Simulation summary

At the PET-OMAD-S (machine-learned potential) level, In6Sb2Se3S (Amm2) shows a unit cell volume of 601.2 Å³ and a number of formula units Z of 2. According to PET-OMat-S (machine-learned potential), BiAsCr2O6 (R3) has a unit cell volume (hexagonal axes, 30 atoms) of 378.6 Å³.